{"compound": "ZnAl4TcS8", "space_group": "R-3m", "method": "r²SCAN+rVV10", "net magnetic moment [μB/atom]": 0.07}
{"compound": "W3Pt intermetallic", "space_group": "P63/mmc", "method": "DFT (r2SCAN)", "net magnetic moment [μB/atom]": 0.00}
{"compound": "ordered PdTe0.5Se1.5", "space_group": "P1", "method": "r²SCAN+rVV10", "net magnetic moment [μB/atom]": 0.00}
{"compound": "Th2ReOs3 intermetallic", "space_group": "Cmcm", "method": "DFT (r2SCAN)", "net magnetic moment [μB/atom]": 0.00}
{"compound": "chromium titanium oxide (CrTi2O6)", "space_group": "P42/mnm", "method": "r²SCAN+U+rVV10", "net magnetic moment [μB/atom]": 0.22}
{"compound": "KBr", "space_group": "Pm-3m", "method": "DFT (r2SCAN)", "net magnetic moment [μB/atom]": 0.00}
{"compound": "BaTiWN4", "space_group": "I-4", "method": "hybrid DFT (HSE06)", "net magnetic moment [μB/atom]": 0.00}
{"compound": "Gd2O2Te (gadolinium oxytelluride)", "space_group": "I4/mmm", "method": "DFT (r2SCAN)", "net magnetic moment [μB/atom]": 0.00}
{"compound": "silver yttrium telluride (AgYTe2)", "space_group": "P-421m", "method": "r²SCAN+rVV10", "net magnetic moment [μB/atom]": 0.00}
{"compound": "lithium cobalt aluminum oxide (Li2Co5AlO8)", "space_group": "Immm", "method": "r²SCAN+U", "net magnetic moment [μB/atom]": 0.25}
{"compound": "KNaSO4", "space_group": "P31c", "method": "DFT (r2SCAN)", "net magnetic moment [μB/atom]": 0.00}
{"compound": "Hf3B2N2", "space_group": "R3m", "method": "DFT (r2SCAN)", "net magnetic moment [μB/atom]": 0.00}